Calculations on MgZrPd2Bi2 [I-42d, #122] (evaluated at temperature T = 600 K) with r2SCAN (remark: metallic, and in good metals electrons carry most of the heat; the lattice part leaves out scattering by electrons, so may be too high) yield a lattice contribution to the thermal conductivity of 2.3 W/m·K, an isotopically pure κph of 2.3 W/m·K, a phonon thermal conductivity κph in grains of size 100 nm of 1.6 W/m·K, a phononic thermal diffusivity of 1.3 mm²/s, a CV of 1.81 MJ/(m³ K) and a heat-capacity-weighted phonon–phonon linewidth in per cent of frequency of 2.4.
Calculations on Li3VO4·6H2O [R3] (at 300 K) with r2SCAN yield a lattice thermal conductivity along the a axis of 3.0 W/m·K, a κL,b of 3.0 W/m·K and a phonon thermal conductivity parallel to c of 2.9 W/m·K.
Calculations on AgBi2O4 [P4/ncc, #130] (evaluated at temperature T = 600 K) with r2SCAN yield a lattice thermal conductivity along the a axis of 1.8 W/m·K, a κL,b of 1.8 W/m·K and a phonon thermal conductivity parallel to c of 2.4 W/m·K.
Calculations on Lu2ZrO5 [Cmcm, #63] (evaluated at temperature T = 300 K) with r2SCAN yield a lattice contribution to the thermal conductivity of 12 W/m·K, an isotopically pure κph of 12 W/m·K, a phonon thermal conductivity κph in grains of size 100 nm of 6.4 W/m·K, a phononic thermal diffusivity of 5.4 mm²/s, a CV of 2.19 MJ/(m³ K) and a heat-capacity-weighted phonon–phonon linewidth in per cent of frequency of 1.7.